We ran r2SCAN meta-GGA on Y2TaC2 (C2/c) and found that its ε2^inter(0.5 eV) is 28, its ε2^inter(0.75 eV) is 30, its ε2^inter(1 eV) is 24, its ε2^inter(1.25 eV) is 17, its ε2^inter(1.5 eV) is 13 and its ε2^inter(2 eV) is 8.7.